Computed values

Compound & Space group & Method & Result \\
\hline
Pb₂SrSb₂ & R3̄m, #166 & LDA & cell volume V (hexagonal axes, 15 atoms) 491.3 Å³; volume per atom 32.76 Å³ \\
CoRhSrP₂ & I4̄m2, #119 & r²SCAN & cell volume V (10 atoms) 174.3 Å³; volume per atom 17.43 Å³ \\
Ni₂Pd₃Mg & P3̄m1, #164 & r2SCAN+rVV10 & cell volume V 81.50 Å³; number of formula units Z 1 \\
Nb₅HfC₅ & Cm, #8 & PET-OMat-S (machine-learned potential) & cell volume V 277.1 Å³; number of formula units Z 2 \\
4H-SiC & P63mc & AM05 & cell volume V 82.49 Å³; number of formula units Z 4 \\
MoBiO₃ & P1̄, #2 & r2SCAN+rVV10 & cell volume V (Z = 16) 1195 Å³; volume per atom 14.94 Å³ \\
Sn₁₄Ni₃Pr₆ & Pmm2, #25 & GGA-PBE & cell volume V (23 atoms) 584.2 Å³ \\
Mn₄PbO₈ & C2/m, #12 & r2SCAN+U & cell volume V (Z = 2) 289.9 Å³ \\
Cd₂SSe & P6₃mc, #186 & Stillinger-Weber (force field) & cell volume V 209.8 Å³; number of formula units Z 2; volume per atom 26.23 Å³ \\
BaS₈ & C2/c, #15 & r²SCAN & cell volume V (36 atoms) 1059 Å³; volume per atom 29.41 Å³ \\
Zn₂CdS₂Se & P3m1, #156 & r²SCAN & cell volume V 134.4 Å³; number of atoms in the cell 6 \\
GeMg₃O₄ & R3̄m, #166 & r²SCAN & cell volume V (hexagonal axes) 244.7 Å³; number of atoms in the cell 24 \\
Au₂RuY₃ & P4/mmm, #123 & SevenNet-0 (machine-learned potential) & cell volume V (6 atoms) 134.0 Å³ \\
hexagonal CdTe & - & PW91 & cell volume V 142.9 Å³; number of formula units Z 2; volume per atom 35.74 Å³ \\
Al₂GaSb₃ & P3m1, #156 & RPBE & cell volume V 187.4 Å³; number of atoms in the cell 6; volume per atom 31.23 Å³ \\
Pd3Si2 & R-3m & TM & cell volume V (hexagonal axes, Z = 3) 210.2 Å³; volume per atom 14.02 Å³ \\